DFT results

With r2SCAN meta-GGA, we obtain for Ca3Ni3Zn [Cmcm] an average Bader volume of Ca of 15.0 Å3, an average Bader volume of Ni of 23.8 Å3 and an average Bader volume of Zn of 21.5 Å3.